Q: What does r²SCAN+rVV10 with HSE06 band edges give for a Mg-on-Cd antisite (Mg_Cd) in ordered Mg0.5Cd0.5Te (Pmn21) (optimal growth conditions for forming the defect)?
A: The formation energy at the VBM for charge state 0 is -0.01 eV.

Q: What does r²SCAN with HSE06 band edges give for a substitutional Sn impurity at the Ga site (Sn_Ga) in Ga2SiS (I-42d) (optimal growth conditions for forming the defect)?
A: The formation energy at the VBM for charge state +1 is 0.03 eV and the formation energy at the VBM for charge state -1 is 3.11 eV.